Simulation summary

Hf2SnC (space group R-3m) was studied in r2SCAN, where its Im ε<sub>inter</sub> at ħω = 3 eV equals 14 and its Im ε<sub>inter</sub> at ħω = 5 eV equals 11.
Within r2SCAN, ZrW<sub>5</sub>Mo<sub>6</sub> intermetallic (space group Immm) is found to have an Im ε<sub>inter</sub> at ħω = 3 eV of 23 and an Im ε<sub>inter</sub> at ħω = 5 eV of 21.
Within r2SCAN, Nb<sub>5</sub>GaSi<sub>2</sub> (niobium gallium silicide) (space group I4/mcm) is found to have an Im ε<sub>inter</sub> at ħω = 0.5 eV of 70, an Im ε<sub>inter</sub> at ħω = 0.75 eV of 50, an Im ε<sub>inter</sub> at ħω = 1 eV of 44, an Im ε<sub>inter</sub> at ħω = 1.25 eV of 34, an Im ε<sub>inter</sub> at ħω = 1.5 eV of 26 and an Im ε<sub>inter</sub> at ħω = 2 eV of 21.
Sr<sub>2</sub>Au<sub>2</sub>In<sub>3</sub> intermetallic (space group C2/m) was studied in r2SCAN, where its Im ε<sub>inter</sub> at ħω = 0.5 eV equals 88, its Im ε<sub>inter</sub> at ħω = 0.75 eV equals 57, its Im ε<sub>inter</sub> at ħω = 1 eV equals 38, its Im ε<sub>inter</sub> at ħω = 1.25 eV equals 32, its Im ε<sub>inter</sub> at ħω = 1.5 eV equals 23 and its Im ε<sub>inter</sub> at ħω = 2 eV equals 15.
Ti3NbC (space group C2/m) was studied in r2SCAN, where its Im ε<sub>inter</sub> at ħω = 3 eV equals 16 and its Im ε<sub>inter</sub> at ħω = 5 eV equals 11.
TiMoGa6 (space group P4/mmm) was studied in r2SCAN, where its Im ε<sub>inter</sub> at ħω = 0.5 eV equals 7.1, its Im ε<sub>inter</sub> at ħω = 0.75 eV equals 19, its Im ε<sub>inter</sub> at ħω = 1 eV equals 18, its Im ε<sub>inter</sub> at ħω = 1.25 eV equals 20, its Im ε<sub>inter</sub> at ħω = 1.5 eV equals 27 and its Im ε<sub>inter</sub> at ħω = 2 eV equals 23.
Within r2SCAN, La<sub>3</sub>Ge<sub>4</sub> (lanthanum germanide) (space group Cmcm) is found to have an Im ε<sub>inter</sub> at ħω = 0.5 eV of 25, an Im ε<sub>inter</sub> at ħω = 0.75 eV of 26, an Im ε<sub>inter</sub> at ħω = 1 eV of 30, an Im ε<sub>inter</sub> at ħω = 1.25 eV of 27, an Im ε<sub>inter</sub> at ħω = 1.5 eV of 26 and an Im ε<sub>inter</sub> at ħω = 2 eV of 23.
Within r2SCAN, HfPtCu intermetallic (space group Cmcm) is found to have an Im ε<sub>inter</sub> at ħω = 0.5 eV of 36, an Im ε<sub>inter</sub> at ħω = 0.75 eV of 32, an Im ε<sub>inter</sub> at ħω = 1 eV of 32, an Im ε<sub>inter</sub> at ħω = 1.25 eV of 27, an Im ε<sub>inter</sub> at ħω = 1.5 eV of 25 and an Im ε<sub>inter</sub> at ħω = 2 eV of 13.